Formula  Space group  Case  Functional  Result
Zr3Al4C6  R-3m, no. 166  -  HSE06 hybrid DFT  calculated band gap 0.0 eV
ordered Cd0.5Zn0.5Te  Pmm2, no. 25  +2% biaxial strain in the (001) plane, other dimensions held  RS-DDH  calculated band gap 1.5 eV
AgCrF4  P21/c  (100) surface, ending in half a plane of Ag over F  r2SCAN+U  m_loc of the uppermost Cr sites 2.38 μ_B
Mn2RhGe  F-43m, no. 216  -  r2SCAN meta-GGA  DOS(E_F) 0.41 per eV per atom